Calculated properties

Formula & Space group & Case & Functional & Remark & Result & experiment \\
\hline
Ba$_3$B$_2$Hf$_3$O$_{12}$ & P$\bar{6}$2m, hexagonal & - & SevenNet-0 (machine-learned potential) & - & lowest optical phonon at the zone centre (negative if imaginary) 47.75 cm⁻¹ & - \\
ScTiZr$_6$Cu$_4$ & I4mm, tetragonal & biaxial ε$_∥$ = -1.2%, (001) plane & SevenNet-l3i5 (machine-learned potential) & - & lowest optical phonon at the zone centre (negative if imaginary) 58.86 cm⁻¹ & - \\
BSi$_2$P & I$\bar{4}$2d, tetragonal & at 4 gigapascals & DFT-PBEsol & - & lowest optical phonon at the zone centre (negative if imaginary) 189.5 cm⁻¹ & - \\
Ga$_3$PAs$_2$ & I$\bar{4}$m2, tetragonal & biaxial ε$_∥$ = -1.2%, (001) plane & DFT-PBEsol & - & lowest optical phonon at the zone centre (negative if imaginary) 67.13 cm⁻¹; mean lattice thermal conductivity at 300 K 31.44 W/(m K); lattice thermal conductivity across the c axis at 300 K 34.04 W/(m K); mean lattice thermal conductivity at 300 K with a single isotope of each element 32.06 W/(m K) & - \\
Rb3TeF & Pm-3m & - & PET-OMAD-S (machine-learned potential) & - & lowest optical phonon at the zone centre (negative if imaginary) 45.01 cm⁻¹ & - \\
cubic monocalcium silicate perovskite & Pm$\bar{3}$m, cubic & under biaxial strain of +4.5% in the (110) plane, other dimensions fixed & DFT (LDA) & - & lowest optical phonon at the zone centre (negative if imaginary) 128.4 cm⁻¹; mean electronic relative permittivity 3.894; long-wavelength refractive index (mean over directions) 1.973 & unstrained CaSiO3 (wollastonite, P-1): refractive index = 1.632 (at 589 nm, single listed value) \\
Zr$_2$N$_2$Te & P6$_3$/mmc, hexagonal & biaxial ε$_∥$ = -1%, (0001) plane & DFT-PBEsol & - & lowest optical phonon at the zone centre (negative if imaginary) 69.70 cm⁻¹ & - \\
ZnAl2GeO6 & P-3m1 & - & MACE-MPA-0+D3(BJ) (machine-learned potential) & - & lowest optical phonon at the zone centre (negative if imaginary) 65.26 cm⁻¹ & - \\
Ca$_4$AlGa$_3$O$_{10}$ & Fmm2, orthorhombic & - & DFT-PBEsol & - & lowest optical phonon at the zone centre (negative if imaginary) 121.5 cm⁻¹; mean electronic relative permittivity 3.809; long-wavelength refractive index (mean over directions) 1.952 & - \\
Y$_6$Ge$_3$Se$_2$S & C2/m, monoclinic & under biaxial strain of +1.5% in the (001) plane, other dimensions fixed & DFT-PBEsol & - & lowest optical phonon at the zone centre (negative if imaginary) 96.82 cm⁻¹ & - \\
NaCuHgSnSe$_4$ & I$\bar{4}$, tetragonal & biaxial ε$_∥$ = -2.4%, (110) plane & DFT-r2SCAN & - & lowest optical phonon at the zone centre (negative if imaginary) 27.10 cm⁻¹ & - \\
NaHS & P21/m & - & DFT-PBEsol & - & lowest optical phonon at the zone centre (negative if imaginary) 74.66 cm⁻¹ & - \\
Bi$_3$InS$_6$ & R3m, rhombohedral & - & PET-MAD-S 1.6+D3(BJ) (machine-learned potential) & - & lowest optical phonon at the zone centre (negative if imaginary) 20.12 cm⁻¹ & - \\
β-elemental tin & - & -0.5% uniaxial deformation along [001] & DFT-PBEsol & - & lowest optical phonon at the zone centre (negative if imaginary) 42.00 cm⁻¹ & - \\
Ba$_2$Ni$_2$In & R$\bar{3}$m, rhombohedral & at 4 gigapascals & DFT-r2SCAN & - & lowest optical phonon at the zone centre (negative if imaginary) 30.10 cm⁻¹ & - \\
Cd2SnS2Se & P3m1 & - & DFT (LDA) & - & lowest optical phonon at the zone centre (negative if imaginary) 72.14 cm⁻¹ & - \\
Ti$_2$TaCu$_3$ & Pmmm, orthorhombic & - & HSE12s & doubtful: it relaxed to a cell whose proportions differ from the given one's by over 8% & lowest optical phonon at the zone centre (negative if imaginary) 60.49 cm⁻¹ & - \\
Cs$_2$TiSe$_3$ & Cmcm, orthorhombic & in the Cs$_2$ZrSe$_3$ lattice & MACE-MPA-0+D3(BJ) (machine-learned potential) & - & lowest optical phonon at the zone centre (negative if imaginary) 19.10 cm⁻¹ & - \\
FeSi (iron monosilicide) & Pm$\bar{3}$m, cubic & biaxial ε$_∥$ = +1%, (001) plane & DFT-HSE06 & - & lowest optical phonon at the zone centre (negative if imaginary) 312.3 cm⁻¹ & - \\
Na$_2$SnZrTe$_4$ & P2/m, monoclinic & - & PET-OMAD-S (machine-learned potential) & - & lowest optical phonon at the zone centre (negative if imaginary) 35.89 cm⁻¹ & - \\
Ba2CaWO6 & Fm-3m & - & BEEF-vdW & - & lowest optical phonon at the zone centre (negative if imaginary) -83.47 cm⁻¹ & - \\
wurtzite indium monoantimonide & P6$_3$mc, hexagonal & shear strain of +3% between the [0001] and [1$\bar{1}$00] directions & DFT-r2SCAN & doubtful: differences from other cells or methods may come from unequal k-meshes, smearings or other settings & lowest optical phonon at the zone centre (negative if imaginary) 31.06 cm⁻¹ & - \\
zircon lutetium vanadate & - & under biaxial strain of +2.4% in the (001) plane, other dimensions fixed & DFT-r2SCAN & - & lowest optical phonon at the zone centre (negative if imaginary) 99.16 cm⁻¹ & - \\
TaPd5Zn4 & P4/mmm & - & MACE-MPA-0 (machine-learned potential) & - & lowest optical phonon at the zone centre (negative if imaginary) 46.22 cm⁻¹ & - \\